Simulation summary

r²SCAN predicts that SrMg9Pd3 in C2/m has a width of hyperbolic range of 0.00 eV and a mean interband ε2 from 800 to 2500 nm of 47.